Calculated properties

KEu(SO4)2 (P-1, no. 2), europium-151 Mössbauer spectra by r2SCAN -> Eu Mössbauer shift δ (w.r.t. EuF3) 0.0 mm/s
CsEuCr2O8 (P-3m1, no. 164), europium-151 Mössbauer spectra by r2SCAN -> Eu Mössbauer shift δ (w.r.t. EuF3) 1.8 mm/s